We ran MACE-MPA-0 (machine-learned potential) on ZrVF6 (space group I4/mmm) and found that its volume of the conventional unit cell (16 atoms) is 283.0 Å³.

We ran Stillinger-Weber (force field) on monoclinic Zn3S2Se (space group No. 9) and found that its volume of the unit cell is 504.6 Å³ and its number of formula units Z is 4.

When rhombohedral Al2CuNi2 (space group No. 160) is calculated with PET-OMat-S (machine-learned potential), the unit-cell volume (hexagonal axes, 15 atoms) is 187.1 Å³.

We ran rVV10 on NbSe2Br2 (space group C2/m) and found that its conventional cell volume (Z = 4) is 525.7 Å³.

When orthorhombic Ru2ZnMo3V6 (space group No. 71) is calculated with DFT (r2SCAN), the unit cell volume (24 atoms) is 331.8 Å³.

We ran DFT (LDA) on trigonal CdMgS2 (space group No. 156) and found that its unit cell volume is 92.84 Å³ and its number of atoms in the cell is 4.

When hexagonal Ni2Ge (space group No. 194) is calculated with DFT (r2SCAN), the conventional cell volume (6 atoms) is 69.00 Å³.

When orthorhombic Hg2MgS3 (space group No. 36) is calculated with PET-MAD-S 1.6 (machine-learned potential), the cell volume V is 599.5 Å³ and the number of atoms in the cell is 24.

We ran DFT-PBEsol on orthorhombic AgMgTe2 (space group No. 38) and found that its cell volume V (Z = 2) is 201.7 Å³ and its volume per atom is 25.21 Å³.

We ran DFT (r2SCAN) on Hf2Ti6C5 (space group R-3m) and found that its volume of the conventional unit cell (hexagonal axes) is 506.0 Å³, its number of formula units Z is 3 and its volume per atom is 12.97 Å³.

When CoReO4Cl (space group R3m) is calculated with DFT (r2SCAN), the unit cell volume (hexagonal axes) is 406.1 Å³ and the number of atoms in the cell is 21.

We ran DFT (r2SCAN) on tetragonal ThNd7B48 (space group No. 123) and found that its unit cell volume (Z = 1) is 562.2 Å³.

When orthorhombic Ir2RuWO8 (space group No. 35) is calculated with DFT (LDA), the cell volume V is 251.5 Å³ and the number of atoms in the cell is 24.

When rhombohedral Pt2Te3 (space group No. 166) is calculated with r²SCAN+rVV10, the cell volume V (hexagonal axes) is 720.3 Å³, the number of formula units Z is 6 and the volume per atom is 24.01 Å³.

We ran DFT (r2SCAN) on monoclinic Na2Tl4C3O9 (space group No. 8) and found that its cell volume is 597.6 Å³ and its number of atoms in the cell is 36.

When trigonal VInBaF6 (space group No. 149) is calculated with DFT-PBEsol, the unit cell volume is 171.3 Å³, the number of atoms in the cell is 9 and the volume per atom is 19.04 Å³.